Calculated properties

Task: estimate the DFT-PBEsol result for GaZnCuY3Mg3 (space group P3).
Answer: density of electronic states g(E) within roughly 0.4 eV on either side of the Fermi level 0.775 states/eV per atom

Task: estimate the DFT-r2SCAN result for Ti2Zn (space group Cmcm).
Answer: ρλ along the worst axis 55.8 ×10⁻¹⁶ Ω m²

Q: What does DFT-r2SCAN give for LiLa2ReO6 (space group P21/c)?
A: The V/N is 12.5 A^3/atom.

Q: What does DFT-r2SCAN give for Cr3S4-type tricobalt tetraselenide?
A: The log-log slope of magnetic moment versus volume is 0.74 and the bulk modulus −V(∂P/∂V) is 78.0 GPa.

Q: What does r2SCAN+rVV10 give for YAg2TlBr6 (space group R3)?
A: The me* (DOS) is 0.59 m₀, the effective density of states in the conduction band at room temperature is 1.1e+19 per cm³, the energy difference between the first and second conduction bands is 0.68 eV, the hole effective mass mh* is 1.2 m₀, the m*_DOS,h is 4.0 m₀ and the effective density of states in the valence band at room temperature is 2e+20 per cm³.

Task: estimate the DFT-PBEsol result for VHfSi (space group P4/nmm).
Answer: bulk resistivity at room temperature 17.1 micro-ohm cm

Q: What does DFT-r2SCAN give for the Mössbauer hyperfine parameters of 121Sb in CoSbP (space group Pbca)?
A: The antimony isomer shift referenced to InSb is -0.60 mm/s, the eQV_zz(Sb) is -4.30 mm/s, the electric field gradient (EFG) Vzz at antimony nuclei is 9.81 ×10²¹ V/m² and the EFG asymmetry (Sb) is 0.50.

Task: estimate the DFT-HSE06 result for Cu5Cs3O4 (space group P21/c).
Answer: theoretical band gap Eg 3.10 eV

Task: estimate the Boltzmann equation in r2SCAN result for AlMnSi (space group P4/nmm) (temperature: 300, grain: 20).
Answer: average κL at room temperature (BTE, r2SCAN) 37.34 W/(m·K), smallest eigenvalue of the κL tensor at room temperature (r2SCAN-BTE) 27.24 W/(m·K), κL anisotropy (max/min) at room temperature from the r²SCAN phonon BTE 1.56, average relative linewidth ⟨Γ/ω⟩ at room temperature from the r2SCAN phonon Boltzmann equation 0.40 %, r2SCAN BTE coherent share of κ_lat at room temperature 0.00 % and r2SCAN orientationally averaged lattice thermal conductivity κ_lat for 20 nm grains at room temperature 13.9 W/(m·K)

Task: estimate the r2SCAN+rVV10 result for arsenic (space group Cmce).
Answer: bulk/shear modulus ratio 1.77, longitudinal sound velocity 3.27 km s⁻¹, transverse sound velocity 1.85 km s⁻¹, mean sound velocity vm 2.06 km s⁻¹, Debye temperature 214 K and minimal lattice thermal conductivity (k_min) 0.47 W/(m·K)
In experiments on As (phase not stated), the Debye temperature is 282 K (low temperature limit).

Q: What does DFT-r2SCAN give for the (112) surface plane of Au8Cu4Sr (space group I4/mmm)?
A: The work function Φ is 4.39 eV.

Task: estimate the DFT-r2SCAN result for SnFeMo (space group F-43m).
Answer: bulk elastic modulus 188 GPa